{"formula": "stannite Cu₂HgSiTe₄", "sg": "I4̄2m", "case": "gap: own, wavelength: 193, period: 100, width: 30, height: 150", "xc": "Meep, on r2SCAN+rVV10", "wire-grid extinction ratio at 193 nm [dB]": 20.4, "wire-grid transmittance at 193 nm [%]": 29}
{"formula": "Cd₂ZnI₆", "sg": "P3̄1m", "xc": "Meep, on r2SCAN with the gap of HSE06", "wire-grid extinction ratio at 193 nm [dB]": 36.9, "wire-grid transmittance at 193 nm [%]": 20}